When Ca2LaCu2Al7 (R-3m) is calculated with DFT (r2SCAN), the states at the Fermi level is 0.38 per eV per atom.

When LaLuO3 (P-6m2) is calculated with DFT (LDA), the electron effective mass is 0.50 m_e.